Computed values

Zr2N2Te (space group P-3m1)
functional: r2SCAN+rVV10
elastic shear modulus: 74 GPa
Young's modulus E: 191 GPa

LaY2RhAl3Si2 (space group Amm2)
functional: r²SCAN
first-neighbor distance r(Rh–Al): 2.62 Å
first-neighbor distance r(Al–Si): 2.68 Å
first-neighbor distance r(Y–Rh): 2.86 Å
first-neighbor distance r(La–Rh): 2.97 Å

Na2AuCoO4 (space group Pm), at 4 GPa
functional: LMBJ
net spin moment: 0.00 μB/atom

wolframite InTaO4 (space group No. 13), n-type carriers
functional: HSE06 with spin–orbit coupling
absolute Seebeck coefficient S(T = 300 K) at doping level N = 1e+18 cm⁻³: -570 μV/K
absolute Seebeck coefficient S(T = 300 K) at doping level N = 1e+19 cm⁻³: -373 μV/K
absolute Seebeck coefficient S(T = 300 K) at doping level N = 1e+20 cm⁻³: -185 μV/K
absolute Seebeck coefficient S(T = 300 K) at doping level N = 1e+21 cm⁻³: -62 μV/K

CrRu2Ir5 (space group No. 42)
functional: r²SCAN
elastic constant C11: 612 GPa
elastic constant C12: 182 GPa
elastic constant C13: 194 GPa
elastic constant C22: 619 GPa
elastic constant C23: 190 GPa
elastic constant C33: 604 GPa

U2AsPS2 (space group No. 129), m/n superlattice, m = 2, n = 2
functional: PET-OMat-S (machine-learned potential)
E_form: -1.16 eV atom⁻¹

Tl2PbHgBr4 (space group No. 12)
functional: r2SCAN+rVV10
energy above the ground-state hull: 41 meV/atom
cohesive energy (E_coh): 2.65 eV atom⁻¹
ρ_calc: 7.21 g cm⁻³
ΔHf (incl. SOC): -0.759 eV atom⁻¹

C20H32O6 (space group No. 5)
functional: r2SCAN+rVV10
E(VB) − E(VB−1): 0.01 eV

pyrite-type SiN2
functional: TASK
computed difference between the minimum direct gap and the fundamental gap with the TASK functional: 0.57 eV

TiI2Cl (space group No. 38)
functional: r2SCAN+U+rVV10
energy above the ground-state hull: 36 meV/atom
ρ_calc: 4.11 g cm⁻³
ΔHf (incl. SOC): -1.211 eV atom⁻¹

FrRb2I3 (space group P-3m1)
functional: r2SCAN+rVV10
first-neighbor distance r(Rb–I): 3.66 Å
first-neighbor distance r(Fr–I): 3.88 Å

CaLa3Se4 (space group Cmmm)
functional: HSE06+SOC
computed Eg: 0.00 eV

Sc2SiSe (space group No. 123)
functional: HSE06
DOS near EF (about ±0.2 eV): 0.169 states/eV per atom
⟨vF⟩: 5.811 10⁵ m/s

beta-Mn-type Mo3Co2N, (211) surface
functional: r²SCAN
workfunction: 4.01 eV

Ba2(BO3)Br (space group P-3m1), Si on B's site
functional: r2SCAN with HSE06 band edges
no-phonon line energy for hole trapping by the defect in charge state 0: 2.94 eV

ZnFe(PO4)2 (space group No. 11), 300 K
functional: r2SCAN+U
upper cut-off frequency enclosing 50% of the integrated spectral thermal conductivity κ(ω): 54 cm⁻¹
upper cut-off frequency enclosing 90% of the integrated spectral thermal conductivity κ(ω): 163 cm⁻¹